Calculated properties

HfH2S (R3m, no. 160) was studied in DFT-r2SCAN, where its energy above hull equals 0.0 meV/atom, its cohesive energy equals 4.50 eV/atom, its density equals 8.06 g/cm³ and its formation energy with spin-orbit coupling equals -0.996 eV/atom.
Within DFT-r2SCAN, dysprosium(III) formate (Dy(HCO2)3) (R3m, no. 160) (remark: 4f levels left out) is found to have an energy above hull of 129 meV/atom and a density of 4.05 g/cm³.
TlTaCl6 (C2/c, no. 15) was studied in r2SCAN+rVV10, where its energy above hull equals 0.0 meV/atom, its cohesive energy equals 3.92 eV/atom, its density equals 4.81 g/cm³ and its formation energy with spin-orbit coupling equals -1.571 eV/atom.
Within r2SCAN+rVV10, MgGeBr4 (R-3m, no. 166) is found to have an energy above hull of 13 meV/atom, a cohesive energy of 3.09 eV/atom and a density of 4.15 g/cm³.
MgCd2Se3 (Imm2) was studied in r2SCAN+rVV10, where its energy above hull equals 9 meV/atom, its cohesive energy equals 3.06 eV/atom and its density equals 4.88 g/cm³.
ordered AgGa0.5Al0.5Te2 (I-4, no. 82) was studied in r2SCAN+rVV10, where its energy above hull equals 1 meV/atom, its cohesive energy equals 3.24 eV/atom, its density equals 5.66 g/cm³ and its formation energy with spin-orbit coupling equals -0.340 eV/atom.
Within r2SCAN+U, Li2UF6 (P-31m, no. 162) is found to have an energy above hull of 21 meV/atom and a density of 5.60 g/cm³.
Na3Bi2CrSe6 (C2/m) was studied in r2SCAN+rVV10, where its energy above hull equals 37 meV/atom, its cohesive energy equals 3.27 eV/atom, its density equals 5.72 g/cm³ and its formation energy with spin-orbit coupling equals -0.852 eV/atom.
Within DFT-r2SCAN, Pb2Ti4O9F2 (C2/m, no. 12) is found to have an energy above hull of 0.0 meV/atom, a cohesive energy of 6.01 eV/atom, a density of 6.18 g/cm³ and a formation energy with spin-orbit coupling of -2.927 eV/atom.
Within DFT-r2SCAN, ordered Cs1.5K0.5ReO4 (C2/m, no. 12) is found to have an energy above hull of 27 meV/atom, a cohesive energy of 4.84 eV/atom, a density of 5.09 g/cm³ and a formation energy with spin-orbit coupling of -1.927 eV/atom.
Within r2SCAN+rVV10, C22H22O4 (P-1, no. 2) is found to have an energy above hull of 182 meV/atom, a cohesive energy of 5.02 eV/atom and a density of 1.39 g/cm³.
Within DFT-r2SCAN, CuGeSbO5 (C2/c) is found to have an energy above hull of 86 meV/atom, a cohesive energy of 4.42 eV/atom, a density of 5.90 g/cm³ and a formation energy with spin-orbit coupling of -1.353 eV/atom.